C14H11N3S2 [P-1, No. 2] by r²SCAN+rVV10 -> hole mass (at 9° from [1−10]) 3.2 m_e, hole mass (at 3° from [110]) 7.9 m_e
C18H12O4S4 [P-1] by r²SCAN+rVV10 -> hole mass (at 6° from b) 0.96 m_e, hole mass (at 18° from [1−11]) 7.6 m_e, hole mass (at 23° from [10−1]) 31 m_e
RbTl3Br8 [C2/m] by r²SCAN+rVV10 -> hole mass (at 3° from [101]) 0.80 m_e, hole mass (along b) 5.3 m_e, hole mass (at 6° from [10−1]) 6.4 m_e
La2(HPO3)3·H2O [C2/c, No. 15] by r2SCAN meta-GGA -> hole mass (along b) 11 m_e
CsW3Br3Cl4 [P-31c, No. 163] by r²SCAN+U+rVV10 -> hole mass (in the ab plane) 19 m_e, hole mass (along c) 4.8 m_e
zinc chromium titanium oxide (ZnCr2TiO6) [R3, No. 146] by r²SCAN+U -> hole mass (in the ab plane) 7.0 m_e, hole mass (along c) 4.0 m_e
lanthanum copper iridium oxide (La2CuIrO6) [C2/m, No. 12] by r2SCAN meta-GGA -> hole mass (at 6° from c) 4.4 m_e, hole mass (along b) 4.5 m_e, hole mass (at 6° from the normal to the bc plane) 21 m_e
La2HgO2S2 [P42/nmc] by r2SCAN meta-GGA -> hole mass (in the ab plane) 0.82 m_e, hole mass (along c) 1.8 m_e
gallium titanium fluoride (GaTiF5) [C2/c, No. 15] by r²SCAN+U -> hole mass (at 3° from the normal to the ab plane) 0.96 m_e, hole mass (along b) 1.8 m_e, hole mass (at 3° from a) 3.0 m_e
bismuth hafnium zirconium oxide (BiHfZrO6) [Cmm2, No. 35] by r2SCAN meta-GGA -> hole mass (along b) 0.40 m_e, hole mass (along c) 1.6 m_e, hole mass (along a) 39 m_e
zinc tin fluoride (ZnSnF4) [P1, No. 1] by r2SCAN meta-GGA -> hole mass (along b) 0.94 m_e, hole mass (along a) 2.5 m_e, hole mass (normal to the ab plane) 44 m_e
lithium samarium manganese sulfide (LiSm2MnS5) [Cmc2_1, No. 36] by r2SCAN meta-GGA -> hole mass (along c) 1.3 m_e, hole mass (along b) 1.4 m_e, hole mass (along a) 3.2 m_e
calcium magnesium sulfide (Ca2MgS3) [Immm, No. 71] by r2SCAN meta-GGA -> hole mass (along b) 0.65 m_e, hole mass (along c) 1.1 m_e, hole mass (along a) 1.2 m_e
potassium neodymium iridium oxide (K2Nd2IrO7) [R-3c, No. 167] by r2SCAN meta-GGA -> hole mass (in the ab plane) 10 m_e, hole mass (along c) 20 m_e
rubidium yttrium fluoride (Rb3YF7) [Cm, No. 8] by r2SCAN meta-GGA -> hole mass (along b) 6.8 m_e
ZnCr2O7 [P21] by r2SCAN meta-GGA -> hole mass (along b) 6.1 m_e, hole mass (at 18° from c) 6.6 m_e, hole mass (at 18° from the normal to the bc plane) 32 m_e